Simulation summary

## SrCa2Ni intermetallic (space group Cmcm)
r2SCAN+rVV10 results
width of the photon-energy range with hyperbolic dispersion: 0.00 eV
average interband ε₂ between 800 and 2500 nm: 34

## PdAgZn3 (space group P21/m)
r²SCAN results
width of the photon-energy range with hyperbolic dispersion: 0.00 eV
average interband ε₂ between 800 and 2500 nm: 29

## Ba2AuIn4Ga3 intermetallic (space group P-4m2)
r²SCAN results
width of the photon-energy range with hyperbolic dispersion: 0.00 eV
average interband ε₂ between 800 and 2500 nm: 29

## Sr2Pd3Ag intermetallic (space group P63/mmc)
r²SCAN results
width of the photon-energy range with hyperbolic dispersion: 0.00 eV
average interband ε₂ between 800 and 2500 nm: 29

## Mg2Rh5InSi2 (magnesium rhodium indium silicide) (space group P4/mbm)
r²SCAN results
width of the photon-energy range with hyperbolic dispersion: 0.00 eV
average interband ε₂ between 800 and 2500 nm: 33

## Au2Be intermetallic (space group I4/mmm)
r²SCAN results
width of the photon-energy range with hyperbolic dispersion: 0.00 eV
average interband ε₂ between 800 and 2500 nm: 28

## La2Cu4ZnGa3 intermetallic (space group P-4m2)
r²SCAN results
width of the photon-energy range with hyperbolic dispersion: 0.00 eV
average interband ε₂ between 800 and 2500 nm: 38

## Pd8Pt2Sb (space group C2/m)
r²SCAN results
width of the photon-energy range with hyperbolic dispersion: 0.00 eV
average interband ε₂ between 800 and 2500 nm: 63

## Ca3AgZn3 intermetallic (space group C2/m)
r²SCAN results
width of the photon-energy range with hyperbolic dispersion: 0.00 eV
average interband ε₂ between 800 and 2500 nm: 38

## Mg4Ag2Zn3 intermetallic (space group P-3m1)
r²SCAN results
width of the photon-energy range with hyperbolic dispersion: 0.00 eV
average interband ε₂ between 800 and 2500 nm: 45

## ordered Ni3Ga0.5Al0.5 (space group P4/mmm)
r²SCAN results
width of the photon-energy range with hyperbolic dispersion: 0.00 eV
average interband ε₂ between 800 and 2500 nm: 50

## Fe8Ir intermetallic (space group I4/mmm)
r²SCAN results
width of the photon-energy range with hyperbolic dispersion: 0.00 eV
average interband ε₂ between 800 and 2500 nm: 34

## Sc4InN3 (scandium indium nitride) (space group P63/mmc)
r²SCAN results
width of the photon-energy range with hyperbolic dispersion: 0.51 eV
average interband ε₂ between 800 and 2500 nm: 16

## Sr3Au6Sn2Si (strontium gold tin silicide) (space group P-3m1)
r²SCAN results
width of the photon-energy range with hyperbolic dispersion: 0.00 eV
average interband ε₂ between 800 and 2500 nm: 27

## SrIr2In5 intermetallic (space group Immm)
r²SCAN results
width of the photon-energy range with hyperbolic dispersion: 0.00 eV
average interband ε₂ between 800 and 2500 nm: 33

## Sc8RhPd2 intermetallic (space group C2/m)
r²SCAN results
width of the photon-energy range with hyperbolic dispersion: 0.00 eV
average interband ε₂ between 800 and 2500 nm: 33

## Ca2SnBi5 (space group Cmmm)
r2SCAN+rVV10 results
width of the photon-energy range with hyperbolic dispersion: 0.00 eV
average interband ε₂ between 800 and 2500 nm: 56

## Ni3As (nickel arsenide) (space group I-4)
r²SCAN results
width of the photon-energy range with hyperbolic dispersion: 0.00 eV
average interband ε₂ between 800 and 2500 nm: 42

## Ca3MgPd3 intermetallic (space group Cmcm)
r²SCAN results
width of the photon-energy range with hyperbolic dispersion: 0.00 eV
average interband ε₂ between 800 and 2500 nm: 36

## Al5Ge (space group Cmmm)
r²SCAN results
width of the photon-energy range with hyperbolic dispersion: 0.00 eV
average interband ε₂ between 800 and 2500 nm: 84

## Ca2Rh4Ge3Sb (space group P-4m2)
r²SCAN results
width of the photon-energy range with hyperbolic dispersion: 0.00 eV
average interband ε₂ between 800 and 2500 nm: 39

## CaY5N6 (calcium yttrium nitride) (space group C2/m)
r²SCAN results
width of the photon-energy range with hyperbolic dispersion: 0.00 eV
average interband ε₂ between 800 and 2500 nm: 4.2

## Y5Zn2Sn intermetallic (space group I4/mcm)
r²SCAN results
width of the photon-energy range with hyperbolic dispersion: 0.00 eV
average interband ε₂ between 800 and 2500 nm: 39

## NiRhSn (space group P4/nmm)
r²SCAN results
width of the photon-energy range with hyperbolic dispersion: 0.00 eV
average interband ε₂ between 800 and 2500 nm: 29

## La3Ni3Ge (space group C2/m)
r²SCAN results
width of the photon-energy range with hyperbolic dispersion: 0.00 eV
average interband ε₂ between 800 and 2500 nm: 43

## Mg4PdGa intermetallic (space group C2/c)
r²SCAN results
width of the photon-energy range with hyperbolic dispersion: 0.00 eV
average interband ε₂ between 800 and 2500 nm: 59

## ZrMoGa intermetallic (space group Imma)
r²SCAN results
width of the photon-energy range with hyperbolic dispersion: 0.00 eV
average interband ε₂ between 800 and 2500 nm: 36

## Ba3Au4Sn4 intermetallic (space group Immm)
r²SCAN results
width of the photon-energy range with hyperbolic dispersion: 0.00 eV
average interband ε₂ between 800 and 2500 nm: 33

## SrCa2Au4 (space group Immm)
r²SCAN results
width of the photon-energy range with hyperbolic dispersion: 0.00 eV
average interband ε₂ between 800 and 2500 nm: 19

## Ba3CaY3Te8 (space group R-3m)
r2SCAN+rVV10 results
width of the photon-energy range with hyperbolic dispersion: 0.00 eV
average interband ε₂ between 800 and 2500 nm: 0.41

## Mg4PdAg (space group P4/mmm)
r²SCAN results
width of the photon-energy range with hyperbolic dispersion: 0.00 eV
average interband ε₂ between 800 and 2500 nm: 29

## Li3Mg4Cu (space group P4/mmm)
r²SCAN results
width of the photon-energy range with hyperbolic dispersion: 0.00 eV
average interband ε₂ between 800 and 2500 nm: 10